When SbNO [I2$_1$2$_1$2$_1$] (-3% strain applied along the [001] axis) is calculated with HSE06, the effective mass of electrons is 0.45 m_e.
We ran SCAN+rVV10 on CsKWO$_2$F$_4$ [Cm] (remark: doubtful) and found that its effective mass of electrons is 6.13 m_e.
When Y4O4Se3 [Amm2] is calculated with r2SCAN, the effective mass of electrons is 0.23 m_e.
We ran r2SCAN+rVV10 on Cs$_2$RbSr$_2$Cl$_7$ [I4/mmm] and found that its effective mass of electrons is 0.45 m_e.
When ZnBeS$_2$ [Cm] is calculated with r2SCAN, the effective mass of electrons is 0.56 m_e.
When CsLiPu$_2$F$_8$ [P2/m] is calculated with r2SCAN, the effective mass of electrons is 41.00 m_e.
When SrZnTeO$_5$ [C2/c] is calculated with r2SCAN, the effective mass of electrons is 0.37 m_e.
When LaInPo$_2$ [Amm2] is calculated with r2SCAN+rVV10, the effective mass of electrons is 0.20 m_e.
We ran HSE06 on Cs$_2$InI$_5$ [P4/mmm] and found that its effective mass of electrons is 0.44 m_e.
When CsLiPaTe$_3$ [P2$_1$/m] is calculated with r2SCAN+rVV10, the effective mass of electrons is 25.00 m_e.
When RbKNaSb [P6$_3$mc] is calculated with MS-PBEl (remark: doubtful: the cell isn't fully relaxed), the effective mass of electrons is 0.15 m_e.
When MnSiO$_3$ [Pbcn] is calculated with r2SCAN+U, the effective mass of electrons is 0.46 m_e.
When C$_{16}$Cl$_8$N$_2$ [P$\bar{1}$] is calculated with r2SCAN+rVV10, the effective mass of electrons is 3.66 m_e.
We ran r2SCAN+rVV10 on Cs3Rb3CdBr8 [R-3m] and found that its effective mass of electrons is 0.53 m_e.
When C13H14Cl2N2O2RuS [P-1] is calculated with r2SCAN+rVV10, the effective mass of electrons is 16.00 m_e.
We ran r2SCAN+rVV10 on BaAg$_2$SiTe$_2$Se$_2$ [Fmm2] and found that its effective mass of electrons is 0.20 m_e.
When SbF$_5$ [C2/c] is calculated with r2SCAN+rVV10, the effective mass of electrons is 0.86 m_e.
When Na$_2$S$_5$ [Pba2] is calculated with r2SCAN, the effective mass of electrons is 0.81 m_e.
When Ba$_2$Sr$_2$Se$_3$Te [I4/mmm] is calculated with TASK, the effective mass of electrons is 0.40 m_e.
We ran r2SCAN+rVV10 on PdH$_2$Br$_6$ [C2/c] and found that its effective mass of electrons is 1.20 m_e.
When Ni(IO$_3$)$_2$·4H$_2$O [P2$_1$/c] is calculated with r2SCAN+rVV10, the effective mass of electrons is 3.50 m_e.
When Sn$_5$S$_2$Se$_2$Te [R3m] is calculated with HSE06, the effective mass of electrons is 0.17 m_e.
We ran r2SCAN+rVV10 on Na2OsBr6 [P21/c] and found that its effective mass of electrons is 23.00 m_e.
We ran r2SCAN on Cu$_4$HfSe$_4$ [I$\bar{4}$2m] and found that its effective mass of electrons is 0.34 m_e.
We ran r2SCAN+rVV10 on CsRbSr$_2$As$_2$ [P4mm] and found that its effective mass of electrons is 0.26 m_e.
When Y$_2$ScInN$_4$ [Cmmm] is calculated with PBEsol, the effective mass of electrons is 0.25 m_e.
When CO$_2$ [P4$_2$/mnm] is calculated with r2SCAN+D3(BJ), the effective mass of electrons is 0.70 m_e.
We ran r2SCAN+rVV10 on C$_{10}$H$_{10}$O$_6$ [P$\bar{1}$] and found that its effective mass of electrons is 2.20 m_e.
We ran LDA on Ba$_3$SSe$_2$ [Immm] (remark: doubtful) and found that its effective mass of electrons is 0.39 m_e.
Measurements on unstrained CdTe (zincblende, F-43m) find an electron mass of 0.11 m_e (300 K). When wurtzite CdTe [P6$_3$mc] (+1.2% [11$\bar{2}$0]/[1$\bar{1}$00] shear strain) is calculated with r2SCAN, the effective mass of electrons is 0.09 m_e.
We ran r2SCAN on CaP$_3$O$_9$ [C222$_1$] and found that its effective mass of electrons is 4.20 m_e.
We ran r2SCAN on LiAg$_2$NbSe$_2$S$_2$ [P2] (remark: doubtful) and found that its effective mass of electrons is 1.23 m_e.